Computed values

Compound & Symmetry & Functional & Mixing energy relative to CaPb$_{2}$Te$_{3}$ and CaSn$_{2}$Te$_{3}$ in the Immm structure [meV per atom] \\
\hline
Ca2Sn3PbTe6 & C2 & r2SCAN & 1.271 \\